| Formula | Symmetry | Functional | Result |
|---|---|---|---|
| MnZn | Pm-3m | PET-OMat-S (machine-learned potential) | cell volume 27.22 Å³; number of atoms in the cell 2 |
| ScTaC2 | Pnma | r2SCAN meta-GGA | cell volume 199.8 Å³; number of formula units Z 4 |